crystal	space group	theory	remark	result
PtMn3	Pm-3m	DFT-PBEsol	not the ground state	total magnetic moment 1.65 μB per formula unit
CaY4W2O12	C2/m	DFT-r2SCAN	-	net magnetic moment 0.00 μB/formula unit
NiMn2O6	C2/m	r²SCAN+U+rVV10	-	total magnetization per formula unit 6.00 μB
Cs4Fe2O5	C2/c	r²SCAN+U	-	magnetic moment 0.00 μB/formula unit